| Crystal | Space group | Method | Interband ε2 (3 eV) | Interband ε2 (5 eV) |
|---|---|---|---|---|
| tetragonal LaScPt₂Cu | I-4m2 | DFT-r2SCAN | 12 | 7.9 |